First-principles data

[r2SCAN] SrCaB5O9Cl·H2O in P1: strongest infrared line = 976 cm-1, strongest infrared line's intensity = 2369 km/mol, total infrared intensity = 17132 km/mol, highest polar longitudinal frequency = 3503 cm-1
[r2SCAN+U+rVV10] orthorhombic TiBr2Cl in Amm2, #38: field gradient Vzz (Ti) = -9.34 ×10²¹ V/m², field gradient's asymmetry (Ti) = 0.06, quadrupole coupling size (Ti) = 55.8 MHz, highest NQR line (Ti) = 11.9 MHz, field gradient Vzz (Cl) = -7.02 ×10²¹ V/m², field gradient's asymmetry (Cl) = 0.22
[r2SCAN+U] CsCaUCl6 in P-31c: mean electron mass = 11.00 electron masses
[r2SCAN+SOC] Sr2Ca(BO3)2 in C2/m, electrons: Seebeck coefficient at 900 K (doping 1e+18 per cm³) = -578 μV/K, Seebeck coefficient at 900 K (doping 1e+19 per cm³) = -380 μV/K, Seebeck coefficient at 900 K (doping 1e+20 per cm³) = -193 μV/K, Seebeck coefficient at 900 K (doping 1e+21 per cm³) = -61 μV/K
[r2SCAN] monoclinic LaPt3Al6 in P2_1/m, #11: states at the Fermi level per eV per atom of its element (La 5d) = 0.72, states at the Fermi level per eV per atom of its element (La 4f) = 0.083, states at the Fermi level per eV per atom of its element (Pt 5d) = 0.18, states at the Fermi level per eV per atom of its element (Al 3p) = 0.29
[r2SCAN+U] Co2SiO4 in Pnma: distance to the next valence band of its spin = 0.03 eV
[LDA] trigonal RbNiO6I in P312, #149, at 6 GPa: calculated smallest direct gap = 1.231 eV
[r2SCAN+U] trigonal Fe2ScF9 in P-3m1, #164: Neel temperature = 161 K, mean field temperature = 335 K, Curie Weiss temperature = -335 K, magnon bandwidth = 35 meV, fastest magnon speed = 12 km/s, slowest magnon speed = 4.4 km/s
[r2SCAN+rVV10] NaH2AsO4·H2O in P21/m, (101) surface, ending in half a plane of H over 2 O, from the bulk band edges: surface ionization energy = 7.56 eV
[TPSSh] monoclinic Ba2AgAuSb2 in Pc, #7: calculated band gap = 0.24 eV
[r2SCAN] rhombohedral ZrGe5N8 in R-3m, #166 (remark: without LO-TO splitting): top optical phonon = 852 cm⁻¹
[r2SCAN] tetragonal FeCo14Ge in P4/mmm, #123: energy of formation = 0.02 eV per atom
[r2SCAN] orthorhombic ZrCu2Ni2Ga in Imm2, #44, +0.5% biaxial strain in the (001) plane: lowest optical phonon at the zone centre (negative if imaginary) = 71.84 cm⁻¹
[r2SCAN] C14 PrMn2 in P63/mmc: interband ε2 (3 eV) = 11, interband ε2 (5 eV) = 5.8
[r2SCAN] CaAl2 on top of InGaP2(001): interface energy = -0.20 J/m²
[MACE-MPA-0 (machine-learned potential)] tetragonal barium titanium selenide in P4mm, #99: volume = 26.6 Å³ per atom
[r2SCAN] Ba2CaO3 in Fddd: calculated band gap = 2.53 eV
[r2SCAN] monoclinic MgSn(PO4)2 in C2/m, #12, at 600 K: median speed (heat carriers along the worst direction) = 2.0 km/s, median lifetime (heat carriers along the worst direction) = 3.0 ps
[r2SCAN+rVV10 shifted to the HSE06 gap] RbK2BiSe3 in P213: onset of direct absorption at 10 per μm = 3.06 eV, direct absorption at 589 nm = 0.00 per μm, efficiency of an ideal solar cell 0.5 μm thick by direct absorption = 4.6 %
[r2SCAN] MgZrO3 in R-3, (0001) surface: surface ionization energy = 6.12 eV
[r2SCAN+rVV10] monoclinic Sn2AsSe4 in Cc, #9: volume = 27.2 Å³ per atom
[r2SCAN] cubic Ba4CuSb3O12 in Im-3m, #229: mean phonon frequency = 277 cm-1, Debye temperature of the mean phonon frequency = 531 K, widest phonon gap = 48 cm-1, zero point energy = 51.4 meV/atom, isochoric specific heat at 298 K = 0.357 J/(g K)
[r2SCAN+rVV10] Te-Ge-As glass (25 at.% Ge and 24 at.% As, balance Te) (remark: a learned potential made the glass; this method failed its lab check; its conductivities tend to be low): Allen-Feldman thermal conductivity (600 K) = 0.135 W/(m K)
[r2SCAN] TiMo6 in R-3m: nearest neighbours (Mo–Mo) = 2.68 Å, nearest neighbours (Ti–Mo) = 2.73 Å